crystal; symmetry; system; method; result
In2Se3; P-3m1; (10-12) surface, ending in Se over In; r²SCAN+rVV10; outward relaxation of surface Se atoms relative to the slab center 0.12 angstrom
MgNiO2; P4/mmm; (110) slab, MgNiO2 termination above MgNiO2; r²SCAN+U; "outward relaxation of surface Ni atoms relative to the slab center -0.04 angstrom; outward relaxation of surface O atoms relative to the slab center 0.01 angstrom; outward relaxation of surface Mg atoms relative to the slab center -0.03 angstrom"
AcCl3; P63/m; (12-30) slab, Cl termination above Cl, Ac and 2 Cl; r²SCAN+rVV10; outward relaxation of surface Cl atoms relative to the slab center -0.03 angstrom
CrO6TaTi; P42nm; (100) slab, 3 O termination above CrTiTa; r²SCAN+U; outward relaxation of surface O atoms relative to the slab center 0.05 angstrom
Sr3MgIrO6; R-3c; (11-20) surface, ending in 2 Sr over 2 O; r2SCAN meta-GGA; outward relaxation of surface Sr atoms relative to the slab center -0.21 angstrom
C4N4PtZn; P42/mcm; (102) slab, CN termination above CN and ZnPt; r2SCAN meta-GGA; "outward relaxation of surface N atoms relative to the slab center -0.85 angstrom; outward relaxation of surface C atoms relative to the slab center -1.18 angstrom"
D022 NbPd3; I4/mmm; (001) slab, half a plane of Pd termination above NbPd; r2SCAN meta-GGA; outward relaxation of surface Pd atoms relative to the slab center -0.23 angstrom
K2MnF6; Fm-3m; (331) surface, ending in half a plane of F over half a plane of KF, half a plane of Mn, half a plane of KF, 2 F, half a plane of F and KF; r²SCAN+U; outward relaxation of surface F atoms relative to the slab center -0.08 angstrom